Simulation summary

ScFeGe (space group P-62m)
functional: r²SCAN, with independent particles
extinction coefficient k of the film at 248 nm: 2.16
n (film, λ = 248 nm): 2.21

OsTaTe4 (space group Pmn21, no. 31)
functional: r²SCAN+rVV10, with independent particles
extinction coefficient k of the film at 248 nm: 2.41
n (film, λ = 248 nm): 2.45